PBEsol predicts that In3AuAs2Te2 (P-4m2, #115) (under +4.5% shear between [110] and [001]) has an energy relative to the unstrained structure of 5.075 meV per atom and a σ_shear of 1.174 GPa. HSE06 predicts that calcite-type gallium borate has a theoretical electronic band gap of 6.2 eV.